First-principles data

r2SCAN gives ScMgB (No. 166) a cell volume V (hexagonal axes) of 301.1 Å³ and a number of formula units Z of 6.
PET-OMat-S (machine-learned potential) gives MgZnPb (No. 194) a cell volume V of 138.1 Å³ and a number of formula units Z of 2.
r2SCAN predicts that alpha-cristobalite germanium dioxide (No. 92) has a cell volume V (Z = 4) of 176.5 Å³ and a volume per atom of 14.71 Å³.
PET-OMat-S (machine-learned potential) predicts that CuFeSb (No. 129) has a cell volume V (6 atoms) of 95.90 Å³ and a volume per atom of 15.98 Å³.
PET-OMat-S (machine-learned potential) predicts that MnFe2 (P-3m1) has a cell volume V of 32.96 Å³ and a number of atoms in the cell of 3.
PBEsol gives CaBi2O6 (No. 162) a cell volume V of 132.2 Å³ and a number of atoms in the cell of 9.
LDA gives cubic potassium zinc fluoride a cell volume V (5 atoms) of 62.83 Å³.
r2SCAN predicts that LaAu2Zn2 (No. 139) has a cell volume V of 208.6 Å³ and a number of formula units Z of 2.
PET-OMAD-S+D3(BJ) (machine-learned potential) gives Ga6Te2Se3S (No. 8) a cell volume V of 573.0 Å³, a number of formula units Z of 2 and a volume per atom of 23.87 Å³.
PBEsol predicts that Ti2Zr3Al (No. 155) has a cell volume V (hexagonal axes) of 350.1 Å³ and a number of formula units Z of 3.
r2SCAN predicts that Ta4Fe3Co3Si2 (No. 187) has a cell volume V (12 atoms) of 154.1 Å³.
PET-MAD-S 1.6 (machine-learned potential) gives tetrapalladium sulfide (No. 114) a cell volume V of 150.0 Å³, a number of atoms in the cell of 10 and a volume per atom of 15.00 Å³.